Crystal; Symmetry; Theory; Result
SrCaPtCu; F-43m, No. 216; BLYP; "volume of the unit cell (Z = 4) 400.8 Å³; volume per atom 25.05 Å³"
Ti2ZnGa3; R-3m, No. 166; r2SCAN+SOC; "volume of the conventional unit cell (hexagonal axes) 271.1 Å³; number of atoms in the cell 18; volume per atom 15.06 Å³"
ScAs5O14; P2_1, No. 4; DFT (r2SCAN); "volume of the conventional unit cell 566.8 Å³; number of atoms in the cell 40"
Zr4GeBi7; Pm, No. 6; DFT (r2SCAN); "unit cell volume 310.1 Å³; number of atoms in the cell 12"
Y6AgAl; I4/mmm; DFT (r2SCAN); cell volume (Z = 2) 458.6 Å³
Ca2SSe; P-6m2; PBE+D3; "conventional cell volume 118.7 Å³; number of formula units Z 1"
ScGaO3; P63/mmc; MACE-MPA-0 (machine-learned potential); "unit cell volume 113.7 Å³; number of atoms in the cell 10"
Ca2NiCd; Cmcm, No. 63; DFT (r2SCAN); conventional cell volume (Z = 4) 390.2 Å³